First-principles data

Within r2SCAN+rVV10, triclinic CdSnGe2Cl8 (P-1) is found to have an electron density of states mass of 1.3 m_e, an effective density of conduction states at 300 K of 3.8e+19 per cm³, a distance to the next conduction band of 0.63 eV, a hole mass of 1.9 m_e, a hole density of states mass of 1.9 m_e and an effective density of valence states at 300 K of 6.7e+19 per cm³.